Calculated properties

When DyCuAu (I4mm) is calculated with PBEsol, the conventional cell volume (6 atoms) is 111.4 Å³ and the volume per atom is 18.56 Å³. When monoclinic Mg2Li3SbO6 (#12) is calculated with r2SCAN+rVV10, the conventional cell volume (24 atoms) is 224.6 Å³. We ran r2SCAN on tetragonal Ni3Pt4W (#139) and found that its conventional cell volume (16 atoms) is 217.1 Å³. When BeZrN2 (I-42d) is calculated with r2SCAN, the conventional cell volume (Z = 4) is 182.1 Å³ and the volume per atom is 11.38 Å³. When trigonal MoSnS4 (#156) is calculated with r2SCAN+rVV10, the conventional cell volume (Z = 1) is 123.5 Å³. When hexagonal lead hexaferrite (PbFe12O19) (#194) is calculated with PBEsol, the conventional cell volume (64 atoms) is 590.7 Å³ and the volume per atom is 9.230 Å³. When orthorhombic CuSbSe (#31) is calculated with r2SCAN, the conventional cell volume is 128.2 Å³ and the number of formula units Z is 2. When monoclinic BiLaS3 (#11) is calculated with HSE06+D3, the conventional cell volume is 471.6 Å³ and the number of formula units Z is 4. We ran PBEsol on B2 YIn (Pm-3m) and found that its conventional cell volume is 50.86 Å³, its number of formula units Z is 1 and its volume per atom is 25.43 Å³. We ran HSE06 on rhombohedral ZnCo4Mn3 (#166) (remark: doubtful) and found that its conventional cell volume (hexagonal axes, Z = 3) is 331.5 Å³. We ran r2SCAN+rVV10 on orthorhombic lutetium tritelluride (LuTe3) (#63) and found that its conventional cell volume (Z = 4) is 465.4 Å³. We ran PET-OMat-S (machine-learned potential) on monoclinic Pb7SnIr2 (#8) and found that its conventional cell volume (Z = 2) is 539.4 Å³ and its volume per atom is 26.97 Å³. We ran PET-OMat-S (machine-learned potential) on tetragonal Cu2AgSbTe4 (#121) and found that its conventional cell volume (Z = 2) is 484.1 Å³. When orthorhombic AlPt2Mn (#65) is calculated with PBEsol (remark: not the ground state), the conventional cell volume (8 atoms) is 113.7 Å³ and the volume per atom is 14.21 Å³. When rhombohedral CuLiBaSi (#160) is calculated with r2SCAN+SOC, the conventional cell volume (hexagonal axes, 12 atoms) is 266.3 Å³ and the volume per atom is 22.19 Å³. When orthorhombic NiCo2IrSi4 (#47) is calculated with r2SCAN, the conventional cell volume is 90.44 Å³, the number of atoms in the cell is 8 and the volume per atom is 11.31 Å³.